DFT results

We ran r2SCAN+rVV10 on tetragonal Ag2HgSiO4 [No. 121] and found that its unit cell volume is 228.6 Å³ and its number of atoms in the cell is 16.
When orthorhombic ZnMnTiO4 [No. 74] is calculated with r2SCAN+U, the unit-cell volume (Z = 4) is 313.6 Å³ and the volume per atom is 11.20 Å³.
We ran vdW-DF-cx on trigonal Zr3SSe3Te2 [No. 156] and found that its conventional cell volume (Z = 1) is 230.6 Å³.
When tetragonal SrMg2InGe [No. 107] is calculated with r²SCAN, the unit cell volume is 254.9 Å³ and the number of formula units Z is 2.
We ran r²SCAN on trigonal CsMnFeO6 [No. 162] (remark: not the ground state) and found that its conventional cell volume (Z = 2) is 276.8 Å³.
We ran GGA-PBEsol on rhombohedral CuPd3Ni4 [No. 166] and found that its cell volume (hexagonal axes) is 294.5 Å³ and its number of atoms in the cell is 24.
We ran GFN1-xTB (tight binding) on NbSi3C2Ge2 [P3m1] and found that its unit-cell volume is 122.3 Å³, its number of formula units Z is 1 and its volume per atom is 15.28 Å³.
We ran HSE06 on LuY2N3 [Imm2] and found that its cell volume V is 212.3 Å³ and its number of atoms in the cell is 12.
When TaGa2O4 [Imma] is calculated with r²SCAN, the cell volume V is 392.6 Å³ and the number of atoms in the cell is 28.
When Sr5Cd [P4/mmm] is calculated with r2SCAN+D3(BJ)-ATM, the unit cell volume (Z = 1) is 284.5 Å³.
We ran r²SCAN on orthorhombic SrAu10Sn [No. 47] and found that its unit cell volume (Z = 1) is 251.9 Å³ and its volume per atom is 20.99 Å³.
When orthorhombic CuIn [No. 62] is calculated with r²SCAN, the unit-cell volume is 141.5 Å³, the number of atoms in the cell is 8 and the volume per atom is 17.69 Å³.
When tetragonal NaHf5Ge5Sb5 [No. 129] is calculated with r2SCAN+rVV10, the unit cell volume (32 atoms) is 666.6 Å³.
We ran r2SCAN+rVV10 on tetragonal SrBiI [No. 139] and found that its unit cell volume (Z = 4) is 422.6 Å³ and its volume per atom is 35.22 Å³.
We ran optB88-vdW on trigonal ordered In0.5Ga0.5P0.5As0.5 [No. 156] and found that its volume of the conventional unit cell (12 atoms) is 305.9 Å³ and its volume per atom is 25.49 Å³.
We ran r2SCAN+rVV10 on orthorhombic PbSnS2 [No. 26] and found that its unit-cell volume (8 atoms) is 201.7 Å³.